compound  space group  theory  theoretical band gap [eV]
Ca1 Ir2 Nb1 Zn1  #22  PBEsol+SOC  0.00